* TaPt2 (Cmcm): r²SCAN elastic constant C44 27.6 GPa, elastic constant C55 100 GPa, elastic constant C66 97.0 GPa
* La2MgC (P63/mmc): r²SCAN elastic constant C11 63.1 GPa, elastic constant C12 33.8 GPa, elastic constant C13 16.1 GPa, elastic constant C33 65.7 GPa, elastic constant C44 6.4 GPa
* C16H17NO (P21): r2SCAN+rVV10 elastic constant C11 22.4 GPa, elastic constant C12 5.7 GPa, elastic constant C13 11.0 GPa, elastic constant C22 25.8 GPa, elastic constant C23 7.0 GPa, elastic constant C33 21.5 GPa
* YIn2GaS6 (C2/c): r2SCAN+rVV10 elastic constant C44 15.9 GPa, elastic constant C55 22.4 GPa, elastic constant C66 17.1 GPa, elastic constant C15 2.4 GPa, elastic constant C25 3.9 GPa, elastic constant C35 0.2 GPa
* Ba2WO3F4 (Cc): r²SCAN elastic constant C11 98.2 GPa, elastic constant C12 46.0 GPa, elastic constant C13 50.7 GPa, elastic constant C22 94.7 GPa, elastic constant C23 48.2 GPa, elastic constant C33 122 GPa
* Sr2Pt4Zn3Ga (P-4m2): r²SCAN elastic constant C11 140 GPa, elastic constant C12 60.1 GPa, elastic constant C13 95.5 GPa, elastic constant C33 146 GPa, elastic constant C44 32.2 GPa, elastic constant C66 18.1 GPa
* C7H3CdNO4 (P21/c): r2SCAN+rVV10 elastic constant C46 -5.6 GPa
* MgMn3TiO8 (Cm): r2SCAN+U elastic constant C46 13.4 GPa
* KPr(SO4)2 (P-1): r²SCAN elastic constant C44 33.8 GPa, elastic constant C55 32.0 GPa, elastic constant C66 29.8 GPa, elastic constant C14 -9.4 GPa, elastic constant C15 1.3 GPa, elastic constant C16 -3.2 GPa
* GdOF (R-3m): r²SCAN elastic constant C11 230 GPa, elastic constant C12 102 GPa, elastic constant C13 98.3 GPa, elastic constant C33 207 GPa, elastic constant C44 74.5 GPa, elastic constant C14 18.7 GPa
* ScRuPtAl (Pmmm): r²SCAN elastic constant C44 125 GPa, elastic constant C55 98.8 GPa, elastic constant C66 79.4 GPa
* C2H8Cl2N4NiS2 (Cc): r2SCAN+rVV10 elastic constant C44 7.2 GPa, elastic constant C55 8.1 GPa, elastic constant C66 7.1 GPa, elastic constant C15 1.6 GPa, elastic constant C25 -0.2 GPa, elastic constant C35 2.8 GPa
* Ca2Pt3InGe4 (P-4m2): r²SCAN elastic constant C11 134 GPa, elastic constant C12 72.2 GPa, elastic constant C13 93.2 GPa, elastic constant C33 158 GPa, elastic constant C44 24.9 GPa, elastic constant C66 18.8 GPa
* Cr2IrAl2B2 (Cmmm): r²SCAN elastic constant C44 166 GPa, elastic constant C55 195 GPa, elastic constant C66 170 GPa
* orthoferrite SmFeO3 (Pnma): r2SCAN+U elastic constant C44 94.4 GPa, elastic constant C55 82.4 GPa, elastic constant C66 116 GPa
* Ag2CdSnTe3S (Cm): r2SCAN+rVV10 elastic constant C11 66.1 GPa, elastic constant C12 29.1 GPa, elastic constant C13 39.3 GPa, elastic constant C22 70.5 GPa, elastic constant C23 42.2 GPa, elastic constant C33 56.6 GPa
* OsO3F2 (P21/c): r2SCAN+rVV10 elastic constant C44 21.8 GPa, elastic constant C55 21.1 GPa, elastic constant C66 18.5 GPa, elastic constant C15 3.6 GPa, elastic constant C25 -0.9 GPa, elastic constant C35 2.6 GPa
* Y6P5F (C2/m): r²SCAN elastic constant C46 9.6 GPa
* Ti2Pt9Ga (P4/mmm): r²SCAN elastic constant C11 355 GPa, elastic constant C12 199 GPa, elastic constant C13 198 GPa, elastic constant C33 347 GPa, elastic constant C44 113 GPa, elastic constant C66 128 GPa
* YMg5Ag2 (Immm): r²SCAN elastic constant C44 36.6 GPa, elastic constant C55 40.4 GPa, elastic constant C66 39.6 GPa
* MnGeO (Imm2): r²SCAN elastic constant C11 111 GPa, elastic constant C12 90.4 GPa, elastic constant C13 37.8 GPa, elastic constant C22 193 GPa, elastic constant C23 55.2 GPa, elastic constant C33 87.3 GPa
* Sc2Fe2Ga2C (C2/m): r²SCAN elastic constant C44 101 GPa, elastic constant C55 62.1 GPa, elastic constant C66 66.7 GPa, elastic constant C15 11.6 GPa, elastic constant C25 -2.0 GPa, elastic constant C35 2.4 GPa
* NbNi9Cu2 (P4/mmm): r²SCAN elastic constant C11 289 GPa, elastic constant C12 169 GPa, elastic constant C13 181 GPa, elastic constant C33 270 GPa, elastic constant C44 130 GPa, elastic constant C66 119 GPa
* WRhPt (Imm2): r²SCAN elastic constant C44 212 GPa, elastic constant C55 98.4 GPa, elastic constant C66 195 GPa